Simulation summary

Formula; Space group; System; Functional; Remark; Energy relative to the I-4m2 order [meV/atom]
LaFeIrSi2; F222; F222 order; optB88-vdW; doubtful: it includes the strain energy of another functional's geometry; -5.643